Calculated properties

According to PBEsol, Al$_4$P$_3$Bi (R3m, rhombohedral) has a unit cell volume (hexagonal axes) of 546.1 Å³ and a number of atoms in the cell of 24.